With SCAN, we obtain for BeAg2F4 [No. 121] a calculated energy band gap of 1.78 eV.

Calculations on orthorhombic Y$_{3}$IrO$_{7}$ [Cmcm] with r²SCAN yield a ratio of bulk modulus to shear modulus of 2.52, a longitudinal wave velocity of 6.37 km/s, a transverse sound velocity of 3.24 km/s, a mean sound velocity v$_{m}$ of 3.64 km/s, a Debye temperature of 461 K and a minimum phonon thermal conductivity of 1.3 W/m·K.

With PET-OMAD-S (machine-learned potential), we obtain for GaAl4PAs4 [Imm2] a ΔE$_{f}$ of -0.43 eV per atom.

Calculations on orthorhombic Pt$_{2}$CoGe [Fmmm] with r²SCAN yield a plasma frequency of 1.54 eV, a √⟨v_F²⟩ of 2.50 ×10⁵ m/s, a ρ$_{0}$ × λ of 57.8 ×10⁻¹⁶ Ω m², a minimum plasma frequency of 1.14 eV, a plasma frequency along the direction where it is highest of 1.74 eV and a resistivity × MFP along the best axis of 46.2 ×10⁻¹⁶ Ω m².

Calculations on trigonal TaWS$_{3}$Te [P3m1] with rVV10 yield a wavenumber of the lowest-lying optical phonon at the Brillouin zone centre (negative if imaginary) of 21.67 cm⁻¹.

Calculations on monoclinic CaAg$_{2}$IrF$_{8}$ (0 1 0) [P2/m] (outermost layer half a plane of CaF$_{2}$, subsurface Ag) with r²SCAN yield an outward relaxation of surface Ca atoms relative to the slab center of -0.30 Å and an outward relaxation of surface F atoms relative to the slab center of -0.07 Å.

Calculations on orthorhombic GaBAsSb [I2$_{1}$2$_{1}$2$_{1}$] with revTPSS yield an average electron effective mass of 0.27 m_e.

Calculations on trigonal Mg$_{2}$CdO$_{3}$ [P-3m1] with r²SCAN yield a lattice constant a of 3.078 Å, a c-axis length of 7.711 Å, a calculated density of 5.486 g cm⁻³, an average nearest-neighbor distance ⟨d$_{NN}$⟩ of 2.156 Å, a minimum first-shell distance around Cd of 2.333 Å and a longest Cd bond length in the first coordination shell of 2.333 Å.